DFT results

Q: What does DFT-r2SCAN give for La2IrO6 in #14?
A: The elastic constant C11 is 101 GPa, the elastic constant C12 is 67.3 GPa, the elastic constant C13 is 42.5 GPa, the elastic constant C22 is 159 GPa, the elastic constant C23 is 79.6 GPa and the elastic constant C33 is 125 GPa.